First-principles data

NaGaGeSeS3 in P1 was studied in r²SCAN, where its me* equals 0.46 m0.
Within PBEsol, Ba3Se2Te in No. 164 is found to have a me* of 0.38 m0.
Within r²SCAN, the sodium palladium indium oxide Na3PdIn2O6 in No. 12 is found to have a me* of 4.60 m0.
Al4(PO4)3(OH)3 in C2/c was studied in r²SCAN, where its me* equals 0.48 m0.
Within r2SCAN+rVV10, the rubidium potassium bismuth bromide Rb2KBiBr6 in No. 14 is found to have a me* of 1.70 m0.
Within r²SCAN, Ag3AsSe3 in No. 161 is found to have a me* of 0.37 m0.
Within mTASK, the strontium iridium hydride Sr2IrH5 in No. 107 (remark: doubtful) is found to have a me* of 0.91 m0.
Ca2NbO3N in No. 36 was studied in r²SCAN, where its me* equals 0.89 m0.
RbVBr3 in P63cm was studied in r2SCAN+U+rVV10, where its me* equals 21.00 m0.
When unstrained InS (orthorhombic, Pnnm) is measured, the electron mass is 0.4 m_e. Within PBEsol+D3(BJ), the indium sulfide InS in No. 58 (uniaxial [001] strain of +1.5%, laterally clamped) (remark: doubtful: a control may not isolate what it is meant to, or may not be quite as described) is found to have a me* of 0.37 m0.
the magnesium iron oxide MgFeO3 in No. 148 was studied in r2SCAN+U, where its me* equals 8.20 m0.
the thallium yttrium plutonium telluride Tl3Y2PuTe6 in No. 12 was studied in r2SCAN+rVV10, where its me* equals 17.00 m0.
Ra2CaPoO6 in No. 225 was studied in r²SCAN, where its me* equals 0.48 m0.
the lead bismuth niobium oxide Pb2BiNbO6 in No. 146 was studied in HSE06, where its me* equals 0.76 m0.
Within PBEsol, ordered Mg0.5Hg0.5S in No. 8 is found to have a me* of 0.15 m0.
Within r²SCAN, the strontium sulfide SrS3 in No. 113 is found to have a me* of 0.65 m0.
Within r²SCAN, MgTiIrGa in F-43m is found to have a me* of 1.60 m0.
Within r²SCAN, the barium yttrium silver sulfide Ba2YAg5S6 in No. 12 is found to have a me* of 0.59 m0.
fcc Xe in No. 225 was studied in MGGAC, where its me* equals 0.43 m0.
Within r²SCAN, the rubidium plutonium fluoride RbPuF5 in No. 15 is found to have a me* of 17.00 m0.
Within r²SCAN, RbPO3 in No. 63 is found to have a me* of 0.54 m0.
TiP2S6 in No. 43 was studied in r²SCAN, where its me* equals 4.30 m0.
Within r2SCAN+rVV10, C7H14BiNO2S2 in No. 4 is found to have a me* of 4.60 m0.
PbHfN2O8 in P-3 was studied in r²SCAN (remark: doubtful), where its me* equals 4.05 m0.